Formula; Symmetry; Method; Result
TiV3; P4/nmm; DFT-HSE06; "unit-cell volume 112.8 Å³; number of atoms in the cell 8"
W2MoSi4Ge2; #5; DFT-PBE; "unit-cell volume (18 atoms) 255.7 Å³; volume per atom 14.21 Å³"